Computed values

Ge2PtSe3S3 (space group Cm, monoclinic) | r²SCAN+rVV10 | mean separation ⟨d⟩ between sulfur and its 3 closest neighbors 2.408 Å | mean separation ⟨d⟩ between selenium and its 3 closest neighbors 2.525 Å